According to DFT-PBEsol, Ag4In [Ccce] has a conventional cell volume of 394.6 Å³ and a number of formula units Z of 4. At the HSE06+D3(BJ) level, Cd2HgS2Se [P1] shows a unit cell volume (12 atoms) of 265.7 Å³ and a volume per atom of 22.14 Å³. At the DFT-r2SCAN level, Cu3Mg5TaN6 [C2] shows a cell volume (30 atoms) of 471.3 Å³. At the r²SCAN+rVV10 level, K3InH2F4 [C2/m] shows a conventional cell volume (20 atoms) of 344.1 Å³.